r2SCAN gives Hf₂GaN (#160) a V/N of 15.3 Å³/atom.
PBEsol+DMFT at 600 K with a fixed double counting gives Fe₁₄GaSi (#123) a DMFT magnetic-ion character of the band-edge states (lesser of the two edge values, 0 if there is no gap or a broad band defines it) of 0.00 % and an average long-lived magnetic moment of the Fe atoms from DMFT of 1.60 Bohr magnetons.
r²SCAN+U predicts that Ca6MoO8 (I4/mmm) has a Ca phonon band center of 236 1/cm, a Mo phonon band center of 236 1/cm and an O phonon band center of 383 1/cm.
HSE06 predicts that F_O in tetragonal BaTiO₃ (#99) (crystallographic site 1b, atomic coordinates (0.5, 0.5, 0.04)) (remark: further charges may be stable; By its imaginary polar vibration the perfect crystal would distort at 0 K, and these numbers are for the undistorted form) has a no-phonon line energy for hole trapping by the defect in charge state 0 of 3.01 eV, a lattice reorganization energy λ (h⁺ capture, initial q = 0) of 0.71 eV, an average phonon energy ⟨ħω⟩ for hole trapping at a defect of charge 0 of 85 meV, a lower bound on the HR factor for hole capture at charge 0 of 8.4, a classical barrier for nonradiative hole capture in charge state 0 of 1.87 eV and a luminescence band maximum for radiative capture of a hole by the defect with charge 0 of 2.30 eV.
r²SCAN+rVV10 gives hexagonal GaN(0001)A with a hexagonal Nb₂AlC(0001) overlayer, lattice match 2 (remark: this method failed a lab check: work of separation) a work of separation (WoS) of 4.80 J m⁻².
r²SCAN+rVV10 predicts that Pm-3m LaCd(100) on P42/nmc ZrO2(001) has a minimum interfacial distance of 2.27 Å and an interfacial dipole energy of -1.13 eV.
r²SCAN+rVV10 predicts that Nb₃ICl₇ (#156) has a theoretical energy band gap of an isolated layer of 0.50 eV and a theoretical smallest monolayer direct gap within a single spin channel of 0.87 eV.
r²SCAN+rVV10 gives Te (#221) an interband ε2 averaged over 800–2500 nm of 13.
r²SCAN+U gives DyCrO₃ (#62) (remark: 4f levels left out) a hull distance of 0.0 meV atom⁻¹, a mass per unit volume of 7.99 g/cm³ and a total magnetic moment μ_tot excluding 4f electrons of 0.00 μB per formula unit. Experimentally, it has a density of 7850 kg/m³.
PBEsol gives Ti₂InB₆ (#166) a single-crystal elastic constant C33 of 377.0 GPa, a single-crystal elastic constant C44 of 145.5 GPa, a ν_VRH of 0.195, a longitudinal acoustic velocity (polycrystalline average) of 9.036 km/s, a polycrystalline transverse sound velocity of 5.564 km/s and a θD from elastic constants of 871.9 K.
B3PW91 predicts that sinoite (Si₂N₂O) (under biaxial strain of -3% in the (010) plane) has a theoretical direct band gap of 7.528 eV.
r²SCAN+U predicts that Tl2NpBr2Cl4 (C2/m) has a neptunium site moment of 2.89 Bohr magnetons.
r²SCAN with HSE06 band edges predicts that Cl_O in ZrGe₂O₆ (#15) (8f site, fractional coordinates 0.13, 0.49, 0.95) has a charge-state transition level (+1/-1) referenced to the VBM of 4.02 eV and a charge-state transition level (+1/-1) under the CBM of 2.03 eV.
r2SCAN gives La4AgIn3 (P4/mmm) a L* of 82, an a* of -2, a yellowness (b*) of 6 and a CIE 1976 a,b chroma of 6.
r²SCAN+DMFT at 600 K with a fixed double counting gives ZrTi₃N₄ (#65) a DMFT magnetic-ion character of the band-edge states (lesser of the two edge values, 0 if there is no gap or a broad band defines it) of 0.00 %.
r²SCAN+SOC gives holes in ThCN (C2/m) a thermoelectric power (TEP) at 900 K with doping of 1e+18 per cubic centimetre of 719 μV/K, a thermoelectric power (TEP) at 900 K with doping of 1e+19 per cubic centimetre of 522 μV/K, a thermoelectric power (TEP) at 900 K with doping of 1e+20 per cubic centimetre of 324 μV/K and a thermoelectric power (TEP) at 900 K with doping of 1e+21 per cubic centimetre of 129 μV/K.